Within r2SCANh, Al3PAsSb in Cm is found to have a cell volume V (24 atoms) of 575.8 Å³ and a volume per atom of 23.99 Å³.